## brannerite-type ZnV2O6 (C2/m), neutral vacancy on the vanadium sublattice (v_V), V-rich
r2SCAN results
unrelaxed defect formation energy: 16.67 eV
change in total magnetic moment: 1 μB

## BaCuF4 (Cmc21), neutral Ba vacancy, Ba-rich
r2SCAN results
unrelaxed defect formation energy: 11.64 eV

## wolframite-type InVO4, neutral vacancy on the oxygen sublattice (v_O), 4g site at (0.29, 0.4, 0.04), under O-rich conditions
r2SCAN results
unrelaxed defect formation energy: 4.18 eV
change in total magnetic moment: 2 μB

## Ba3CaRu2O9 (P-3m1), neutral vacancy on the calcium sublattice (V_Ca), Ca-rich
r2SCAN results
unrelaxed defect formation energy: 8.53 eV
change in total magnetic moment: 0.0 μB

## SrBiS2F (P4/nmm), neutral vacancy on the bismuth sublattice (V_Bi), Bi-rich
r2SCAN+rVV10 results
unrelaxed defect formation energy: 5.21 eV

## cubic Zn3N2, neutral vacancy on the zinc sublattice (V_Zn), Zn-rich
r2SCAN results
unrelaxed defect formation energy: 3.77 eV
change in total magnetic moment: 0.0 μB

## WMo3 (R-3m), neutral Mo vacancy, Mo-rich
r2SCAN results
unrelaxed defect formation energy: 3.36 eV
change in total magnetic moment: 0.0 μB

## Ca2GeO4 (Pnma), neutral vacancy on the oxygen sublattice (V_O), 4c position, (x, y, z) = (0.41, 0.25, 0.26), oxygen-rich environment
r2SCAN results
unrelaxed defect formation energy: 4.89 eV
change in total magnetic moment: 0.0 μB

## Ti2InN (P6_3/mmc), neutral vacancy on the titanium sublattice (V_Ti), Ti-rich
r2SCAN results
unrelaxed defect formation energy: 3.02 eV
change in total magnetic moment: 0.0 μB